DFT results

HgNa<sub>2</sub>Rb<sub>2</sub>P<sub>2</sub> (R-3m); DFT-PBEsol; volume of the conventional unit cell (hexagonal axes): 684.0 Å³; number of formula units Z: 3; volume per atom: 32.57 Å³
ZnHgCd<sub>2</sub>S<sub>4</sub> (P3m1); Stillinger-Weber (force field); volume of the conventional unit cell (8 atoms): 188.0 Å³
KBaHgBi (P4/nmm); DFT-r2SCAN; volume of the conventional unit cell: 304.6 Å³; number of atoms in the cell: 8; volume per atom: 38.07 Å³
Ba2Ru2ZnSb4 (P-421m); DFT-r2SCAN; volume of the conventional unit cell (18 atoms): 520.4 Å³
CdSiP<sub>2</sub> chalcopyrite; TPSS; volume of the conventional unit cell (Z = 4): 344.5 Å³; volume per atom: 21.53 Å³
AlGa3Sb4 (P-43m); PBE+D3(BJ); volume of the conventional unit cell (8 atoms): 231.0 Å³
AgBa<sub>2</sub> (I4/mcm); DFT-PBEsol; volume of the conventional unit cell (Z = 4): 485.3 Å³
C16 Al<sub>2</sub>Cu; DFT-PBE; volume of the conventional unit cell (Z = 4): 178.9 Å³